DFT results

BaGaSb in P3m1 by r2SCAN+rVV10 -> average frequency weighted by the Ba partial VDOS 85 cm⁻¹, average frequency weighted by the Ga partial VDOS 135 cm⁻¹, average frequency weighted by the Sb partial VDOS 99 cm⁻¹
Sr₄P₂Se in Fd3̄m by r2SCAN+rVV10 -> average frequency weighted by the Sr partial VDOS 113 cm⁻¹, average frequency weighted by the P partial VDOS 215 cm⁻¹, average frequency weighted by the Se partial VDOS 104 cm⁻¹
MgMnInO4 in P4122 by r2SCAN+U -> average frequency weighted by the Mg partial VDOS 333 cm⁻¹, average frequency weighted by the Mn partial VDOS 283 cm⁻¹, average frequency weighted by the In partial VDOS 169 cm⁻¹, average frequency weighted by the O partial VDOS 441 cm⁻¹
double perovskite Sr₂InReO₆ by DFT (r2SCAN) -> average frequency weighted by the Sr partial VDOS 129 cm⁻¹, average frequency weighted by the In partial VDOS 184 cm⁻¹, average frequency weighted by the Re partial VDOS 192 cm⁻¹, average frequency weighted by the O partial VDOS 383 cm⁻¹
SrLaON in Pmma by DFT (r2SCAN) -> average frequency weighted by the Sr partial VDOS 143 cm⁻¹, average frequency weighted by the La partial VDOS 131 cm⁻¹, average frequency weighted by the O partial VDOS 293 cm⁻¹, average frequency weighted by the N partial VDOS 353 cm⁻¹
MgSbAsO6 in P-31c by DFT (r2SCAN) -> average frequency weighted by the Mg partial VDOS 260 cm⁻¹, average frequency weighted by the Sb partial VDOS 244 cm⁻¹, average frequency weighted by the As partial VDOS 319 cm⁻¹, average frequency weighted by the O partial VDOS 507 cm⁻¹
PdPtF₆ in P2₁/c by DFT (r2SCAN) -> average frequency weighted by the Pd partial VDOS 161 cm⁻¹, average frequency weighted by the Pt partial VDOS 195 cm⁻¹, average frequency weighted by the F partial VDOS 328 cm⁻¹
La₄N₂S₃ in Pnnm by DFT (r2SCAN) -> average frequency weighted by the La partial VDOS 125 cm⁻¹, average frequency weighted by the N partial VDOS 390 cm⁻¹, average frequency weighted by the S partial VDOS 204 cm⁻¹
Ag₂Al₂TeS₃ in C2 by DFT (r2SCAN) -> average frequency weighted by the Ag partial VDOS 67 cm⁻¹, average frequency weighted by the Al partial VDOS 314 cm⁻¹, average frequency weighted by the Te partial VDOS 115 cm⁻¹, average frequency weighted by the S partial VDOS 253 cm⁻¹
CaMn(BO₃)₂ in R3̄ by r2SCAN+U -> average frequency weighted by the Ca partial VDOS 208 cm⁻¹, average frequency weighted by the Mn partial VDOS 348 cm⁻¹, average frequency weighted by the B partial VDOS 883 cm⁻¹, average frequency weighted by the O partial VDOS 521 cm⁻¹
Cs₃P₆N₁₁ in P4₁32 by DFT (r2SCAN) -> average frequency weighted by the Cs partial VDOS 70 cm⁻¹, average frequency weighted by the P partial VDOS 580 cm⁻¹, average frequency weighted by the N partial VDOS 654 cm⁻¹
Ba₂Zn₂SbAsF₂ in P4mm by DFT (r2SCAN) -> average frequency weighted by the Ba partial VDOS 96 cm⁻¹, average frequency weighted by the Zn partial VDOS 117 cm⁻¹, average frequency weighted by the Sb partial VDOS 111 cm⁻¹, average frequency weighted by the As partial VDOS 131 cm⁻¹, average frequency weighted by the F partial VDOS 222 cm⁻¹